Calculations on Pb4 S1 Te3 (space group Pm) with PBE yield a conventional cell volume of 273.2 Å³ and a number of formula units Z of 1.
With PBE, we obtain for the Na-Al-Sn compound NaAlSn2 (space group I-42d) a conventional cell volume of 906.2 Å³ and a number of formula units Z of 8.
Calculations on As4 S3 (space group P2_13) with r2SCAN+rVV10 yield a conventional cell volume (28 atoms) of 781.8 Å³.
With PBE+U, we obtain for Ni3TlO4 (nickel thallium oxide) (space group I4/m) a conventional cell volume (32 atoms) of 426.9 Å³.
With r2SCAN, we obtain for BaY2Si2O7F2 (space group P-1) a conventional cell volume of 374.1 Å³ and a number of formula units Z of 2.
Calculations on Pb5SnSe6 (lead tin selenide) (space group P-3m1) with SG4 yield a conventional cell volume of 333.6 Å³ and a number of formula units Z of 1.
Calculations on the Ca-Au-In compound CaAuIn2 (space group Cmcm) with r2SCAN yield a conventional cell volume (Z = 4) of 378.6 Å³.
Calculations on NaAlF4 (sodium aluminum fluoride) (space group Cmcm) with r2SCAN yield a conventional cell volume of 283.4 Å³ and a number of formula units Z of 4.
With r2SCAN, we obtain for C3 Si7 (space group Imm2) a conventional cell volume of 270.4 Å³, a number of atoms in the cell of 20 and a volume per atom of 13.52 Å³.
With PET-OMat-S (machine-learned potential), we obtain for wurtzite HgSe a conventional cell volume (Z = 2) of 123.5 Å³ and a volume per atom of 30.87 Å³.
With r2SCAN, we obtain for IrPtCu2Al2 (space group Fmm2) a conventional cell volume of 345.5 Å³, a number of atoms in the cell of 24 and a volume per atom of 14.39 Å³.
With vdW-DF-cx, we obtain for MnCl2 (space group C2/m) a conventional cell volume of 128.8 Å³, a number of atoms in the cell of 6 and a volume per atom of 21.46 Å³.